DFT results

Cd3(BO3)(PO4) [Pna21, #33] by r2SCAN → distance to the next valence band 0.00 eV
MgNbOsAl [F-43m, #216] by r2SCAN → distance to the next valence band 0.00 eV
CuNO3 [R-3c, #167] by r2SCAN → distance to the next valence band 0.00 eV
La3CuSnSe7 [P63, #173] by r²SCAN+rVV10 → distance to the next valence band 0.00 eV
Cs3TlV2O8 [P-3m1, #164] by r2SCAN → distance to the next valence band 0.00 eV
Cd2SnCl8 [I-42m, #121] by r²SCAN+rVV10 → distance to the next valence band 0.00 eV
CsInBiH [P3m1] by r²SCAN+rVV10 → distance to the next valence band 0.00 eV
Ba2BeH6 [P-3m1, #164] by r2SCAN → distance to the next valence band 0.75 eV
CaMgTi2O6 [R3, #146] by r2SCAN → distance to the next valence band 0.05 eV
elpasolite Rb2NaHoF6 by r2SCAN → distance to the next valence band 0.00 eV
KGaS2 [C2/c, #15] by r2SCAN → distance to the next valence band 0.00 eV
Na2IrAgH6 [P-3m1, #164] by r2SCAN → distance to the next valence band 0.00 eV
In2SeS2 [P-3m1, #164] by r²SCAN+rVV10 → distance to the next valence band 0.07 eV
LiTaO2 [P63/mmc] by r2SCAN → distance to the next valence band 0.32 eV
Al2VO4(OH)3 [C2/m, #12] by r2SCAN → distance to the next valence band 0.05 eV
YZn3As3 [Pnma, #62] by r2SCAN → distance to the next valence band 0.01 eV